| Crystal | Symmetry | Case | Functional | Remark | Result |
|---|---|---|---|---|---|
| LaPd2GeSi | #107 | - | DFT (r2SCAN) | - | Ge 4s PDOS per atom integrated over occupied states 1.3; barycentre of the filled part of the Ge 4s band referenced to the Fermi energy -8.94 eV; Ge 4p PDOS per atom integrated over occupied states 2.9; barycentre of the filled part of the Ge 4p band referenced to the Fermi energy -3.06 eV; Si 3p PDOS per atom integrated over occupied states 2.8; barycentre of the filled part of the Si 3p band referenced to the Fermi energy -3.28 eV |
| Mn7SiO12 | #142 | - | BLYP | - | C33 268 GPa; C44 70.4 GPa; C66 55.1 GPa |
| LiBeP | P4/nmm | - | AFQMC on cohesion (against r2SCAN) | - | ΔE_coh (AFQMC − DFT) -0.02 eV/atom |
| TeSe3O | #1 | negative charge carriers (e⁻) | r2SCAN + spin-orbit coupling | The undoped crystal's own electrons and holes change the coefficient by 10 μV/K or more up to 10¹⁸ per cm³ at 900 K, and the second set's often at heavier doping and lower temperature too. Those values hang on the gap, and on giving electrons and holes the same relaxation time. r2SCAN usually makes a gap too narrow. HSE06 gives these bands a gap of 1.70 eV | thermopower at 600 K for a doping level of 1e+18 cm⁻³ -692 uV/K; thermopower at 600 K for a doping level of 1e+19 cm⁻³ -494 uV/K; thermopower at 600 K for a doping level of 1e+20 cm⁻³ -299 uV/K; thermopower at 600 K for a doping level of 1e+21 cm⁻³ -118 uV/K |
| AlB2-type ScB2 | P6/mmm | +0.8% biaxial strain in the (0001) plane | hybrid DFT (HSE06) | - | lowest optical phonon frequency at Γ (imaginary shown as negative) 417.1 cm-1 |
| In3Ga3P2As4 | #1 | neutral point defect Vac_As (site 4 of 4), supercell size: 24 atoms | DFT-PBEsol | - | computed E_gap (HOMO-LUMO) 0.000 eV |
| VSi28C3 | I-43m | - | B3LYP | - | computed band gap 0.0 eV |
| Tl2MnSnF6 | #148 | - | r2SCAN+U | - | electric field gradient V_zz at Tl 0.45 ×10²¹ V/m²; EFG asymmetry parameter η at the Tl site 0.02; electric field gradient V_zz at Mn -0.52 ×10²¹ V/m²; EFG asymmetry parameter η at the Mn site 0.00; absolute value of the nuclear quadrupole coupling constant of manganese 4.19 MHz; highest zero-field quadrupole resonance frequency of the Mn nuclei 1.26 MHz |
| Nb2Mn3Al | P4/mmm | on the lattice of V2Mn3Al | DFT-PBEsol | - | computed band gap 0.0 eV |
| Rh4CuAl3 | #166 | [1-100] axis strained uniaxially by +1% | DFT-PBEsol | - | cell volume per atom 13 Å³/atom |
| Ti2CO | I41/amd | - | DFT (r2SCAN) | - | lightness in the CIE L*a*b* color space 75; CIELAB a* (+ red, − green) 5; CIE b* 25; CIELAB chroma C* 26 |
| HoIrSn | #189 | - | DFT (r2SCAN) | - | plasma frequency 3.42 eV; square root of the mean-square Fermi velocity 3.70 ×10⁵ m/s; λ × ρ_0 18.3 ×10⁻¹⁶ Ω m²; smallest intraband plasma frequency 2.89 eV; ω_p,max 4.28 eV; ρλ product along the best axis 11.5 ×10⁻¹⁶ Ω m² |
| Ga3AlO6 | #148 | point defect Ho_Ga, Wyckoff position 6c at (0, 0, 0.18), growth conditions giving the defect its lowest formation energy | r2SCAN with HSE06 band edges | - | formation energy at the VBM for charge state +1 0.76 eV; formation energy at the VBM for charge state 0 1.65 eV |
| CoMnPtO6 | #163 | - | r2SCAN+U | - | plasma frequency 1.33 eV; square root of the mean-square Fermi velocity 1.31 ×10⁵ m/s; λ × ρ_0 39.7 ×10⁻¹⁶ Ω m²; smallest intraband plasma frequency 1.08 eV; ω_p,max 1.72 eV; ρλ product along the best axis 25.0 ×10⁻¹⁶ Ω m² |
| HgCrIO6 | #149 | - | DFT (r2SCAN) | - | asymptotic Curie temperature -97 K |
| orthorhombic LiGaS2 | - | temperature: 300, mass of: Li, mass: 63.5 | Boltzmann equation in r2SCAN, with Li's mass set to 63.5 | - | wave-like tunneling fraction of the lattice thermal conductivity at 300 K from the Boltzmann transport equation in r2SCAN with the mass of one element altered 2.39 %; four-phonon contribution to the total scattering rate of heat-carrying phonons at 300 K with one element's mass modified (BTE, r2SCAN) 9.6 %; mean free path above which phonons carry half of the heat at 300 K (Boltzmann transport equation, r²SCAN, altered mass for one element) 124.3 nm; lattice thermal conductivity along the a axis at 300 K from the Boltzmann transport equation in r2SCAN with the atomic mass of one element changed 6.21 W/mK; b-direction κ_ph at 300 K from the Peierls–Boltzmann equation at the r²SCAN level, with one element assigned a different atomic mass 6.03 W/mK; κ_ph ∥ c (300 K, phonon BTE, DFT-r2SCAN, modified mass for one element) 6.89 W/mK |